{"compound": "hexagonal LaPt3Cu2", "space_group": "P6/mmm", "method": "r²SCAN", "unit cell volume (Z = 1) [Å³]": 104.0, "volume per atom [Å³]": 17.33}
{"compound": "Mn3IrGe", "space_group": "P212121", "method": "GGA-PBE", "unit cell volume (Z = 4) [Å³]": 282.6}
{"compound": "trigonal K2LiScF6", "space_group": "P-3m1", "method": "HSE", "unit cell volume (10 atoms) [Å³]": 155.3}
{"compound": "triclinic K2In2B2P4O16(OH)2", "space_group": "P-1", "method": "r²SCAN", "unit cell volume (30 atoms) [Å³]": 360.9, "volume per atom [Å³]": 12.03}
{"compound": "orthorhombic Ga5Au2SnSb", "space_group": "Imm2", "method": "GGA-PBEsol", "unit cell volume (18 atoms) [Å³]": 391.0}
{"compound": "hexagonal La2AuZnSi2", "space_group": "P-6m2", "method": "PET-OMAD-S (machine-learned potential)", "unit cell volume [Å³]": 133.0, "number of atoms in the cell": 6, "volume per atom [Å³]": 22.16}
{"compound": "orthorhombic Au4SnIn", "space_group": "Cmmm", "method": "r2SCAN+SOC", "unit cell volume [Å³]": 235.3, "number of formula units Z": 2}
{"compound": "orthorhombic WPdNi", "space_group": "Cmcm", "method": "HSE", "unit cell volume (12 atoms) [Å³]": 160.3, "volume per atom [Å³]": 13.36}